Simulation summary

With DD-r2SCANH with spin-orbit coupling, we obtain for CaLa2SnO6 (P2_1/c) an offset of the lowest direct gap above the band gap computed with DD-r²SCANH of 0.24 eV.
With DD-r2SCANH with spin-orbit coupling, we obtain for K2MgSnS4 (P2/m) an offset of the lowest direct gap above the band gap computed with DD-r²SCANH of 0.02 eV.
With DD-r2SCANH with spin-orbit coupling, we obtain for sulvanite Cu3VS4 (P-43m) an offset of the lowest direct gap above the band gap computed with DD-r²SCANH of 0.37 eV.
Calculations on Li5TcO6 (C2/m) with DD-r2SCANH with spin-orbit coupling yield an offset of the lowest direct gap above the band gap computed with DD-r²SCANH of 0.12 eV.
Calculations on LiBS2O8 (P-4) with DD-r2SCANH yield an offset of the lowest direct gap above the band gap computed with DD-r²SCANH of 0.09 eV.
With DD-r2SCANH with spin-orbit coupling, we obtain for Rb2SiCl6 (Fm-3m) an offset of the lowest direct gap above the band gap computed with DD-r²SCANH of 0.00 eV.
With DD-r2SCANH with spin-orbit coupling, we obtain for CdHSI (Pmn2_1) an offset of the lowest direct gap above the band gap computed with DD-r²SCANH of 0.14 eV.
Calculations on KPS3 (R3m) with DD-r2SCANH yield an offset of the lowest direct gap above the band gap computed with DD-r²SCANH of 0.00 eV.
Calculations on BaHfV2O8 (C2/m) with DD-r2SCANH with spin-orbit coupling yield an offset of the lowest direct gap above the band gap computed with DD-r²SCANH of 0.08 eV.
With DD-r2SCANH with spin-orbit coupling, we obtain for LiLa2SbO6 (C2/m) an offset of the lowest direct gap above the band gap computed with DD-r²SCANH of 0.33 eV.
Calculations on δ-BiB3O6 with DD-r2SCANH with spin-orbit coupling yield an offset of the lowest direct gap above the band gap computed with DD-r²SCANH of 0.03 eV.
With DD-r2SCANH with spin-orbit coupling, we obtain for Cs2SnO2 (P21/m) an offset of the lowest direct gap above the band gap computed with DD-r²SCANH of 0.01 eV.
With DD-r2SCANH with spin-orbit coupling, we obtain for KBr·2H2O (I-42d) an offset of the lowest direct gap above the band gap computed with DD-r²SCANH of 0.00 eV.
Calculations on TlAu(CN)4 (C2/m) with DD-r2SCANH with spin-orbit coupling yield an offset of the lowest direct gap above the band gap computed with DD-r²SCANH of 0.22 eV.
With DD-r2SCANH with spin-orbit coupling, we obtain for RbAlP2O6F2 (P-3m1) an offset of the lowest direct gap above the band gap computed with DD-r²SCANH of 0.00 eV.
Calculations on SrZn(SCN)4 (C2) with DD-r2SCANH with spin-orbit coupling yield an offset of the lowest direct gap above the band gap computed with DD-r²SCANH of 0.07 eV.
With DD-r2SCANH, we obtain for Li2SiO3 (C2/c) an offset of the lowest direct gap above the band gap computed with DD-r²SCANH of 0.28 eV.
With DD-r2SCANH with spin-orbit coupling, we obtain for Cs2PoO3 (P6_3) an offset of the lowest direct gap above the band gap computed with DD-r²SCANH of 0.02 eV.
With DD-r2SCANH with spin-orbit coupling, we obtain for Sr2CaF6 (P-3m1) an offset of the lowest direct gap above the band gap computed with DD-r²SCANH of 0.15 eV.
Calculations on KNbW2Se6 (P-62m) with DD-r2SCANH with spin-orbit coupling yield an offset of the lowest direct gap above the band gap computed with DD-r²SCANH of 0.00 eV.
Calculations on BaZr(BO3)2 (R-3) with DD-r2SCANH with spin-orbit coupling yield an offset of the lowest direct gap above the band gap computed with DD-r²SCANH of 0.00 eV.
Calculations on SrAu2O4 (I4_1/a) with DD-r2SCANH with spin-orbit coupling yield an offset of the lowest direct gap above the band gap computed with DD-r²SCANH of 0.00 eV.
Calculations on Li2TiTeO6 (R3) with DD-r2SCANH with spin-orbit coupling yield an offset of the lowest direct gap above the band gap computed with DD-r²SCANH of 0.42 eV.
Calculations on Rb2NbSCl5 (I4mm) with DD-r2SCANH with spin-orbit coupling yield an offset of the lowest direct gap above the band gap computed with DD-r²SCANH of 0.02 eV.
Calculations on ThOsO4F4 (F-43m) with DD-r2SCANH with spin-orbit coupling yield an offset of the lowest direct gap above the band gap computed with DD-r²SCANH of 0.00 eV.
With DD-r2SCANH with spin-orbit coupling, we obtain for cubic YOF (F-43m) an offset of the lowest direct gap above the band gap computed with DD-r²SCANH of 0.04 eV.
With DD-r2SCANH with spin-orbit coupling, we obtain for RbAgBi2O4 (P-3m1) an offset of the lowest direct gap above the band gap computed with DD-r²SCANH of 1.48 eV.
Calculations on wurtzite GaN (P63mc) with DD-r2SCANH with spin-orbit coupling yield an offset of the lowest direct gap above the band gap computed with DD-r²SCANH of 0.00 eV.
With DD-r2SCANH with spin-orbit coupling, we obtain for CaLa4Si3O13 (P6_3) an offset of the lowest direct gap above the band gap computed with DD-r²SCANH of 0.00 eV.
With DD-r2SCANH with spin-orbit coupling, we obtain for BaAlO(BO3) (P2_12_12_1) an offset of the lowest direct gap above the band gap computed with DD-r²SCANH of 0.02 eV.
Calculations on Tl6SnI10 (R3) with DD-r2SCANH with spin-orbit coupling yield an offset of the lowest direct gap above the band gap computed with DD-r²SCANH of 0.05 eV.
With DD-r2SCANH with spin-orbit coupling, we obtain for Ca2RhH7 (R-3m) an offset of the lowest direct gap above the band gap computed with DD-r²SCANH of 0.00 eV.